derived from AMSET without the carriers' screening of phonons (r2SCAN's bands fitted to HSE06's, with spin-orbit coupling), and from the phonons' Boltzmann equation (r2SCAN+rVV10) gives zirconium diselenide (ZrSe2) in P-3m1 (temperature: 300) a peak figure of merit with electrons at 300 K for the calculated lattice of 0.04.